Simulation summary

| Crystal | Space group | Functional | Result | expt. |
|---|---|---|---|---|
| Ca3Sb2F | Pnma | r2SCAN+rVV10 | energy above the convex hull 41 meV atom⁻¹; cohesion energy 4.11 eV atom⁻¹; Fermi-level density of states 0.15 per eV per atom; Sommerfeld parameter γ from the bare DOS at E_F 2.16 mJ/(mol K²); ρ_calc 3.99 g/cc; formation enthalpy with spin-orbit coupling -1.926 eV atom⁻¹ | - |
| CrB-type yttrium monosilicide (YSi) | Cmcm | r²SCAN | energy above the convex hull 0.0 meV atom⁻¹; cohesion energy 5.29 eV atom⁻¹; Fermi-level density of states 0.48 per eV per atom; Sommerfeld parameter γ from the bare DOS at E_F 2.24 mJ/(mol K²); ρ_calc 4.47 g/cc | density 4.515 g/cm³ (X-ray) |
| Mg3PdCu2 | P-3m1 | r²SCAN | energy above the convex hull 46 meV atom⁻¹; cohesion energy 3.12 eV atom⁻¹; Fermi-level density of states 0.33 per eV per atom; Sommerfeld parameter γ from the bare DOS at E_F 4.62 mJ/(mol K²); ρ_calc 5.51 g/cc | - |
| Nb2MoRu | Fm-3m | r²SCAN | energy above the convex hull 0.0 meV atom⁻¹; cohesion energy 6.48 eV atom⁻¹; Fermi-level density of states 0.43 per eV per atom; Sommerfeld parameter γ from the bare DOS at E_F 4.04 mJ/(mol K²); ρ_calc 9.82 g/cc | - |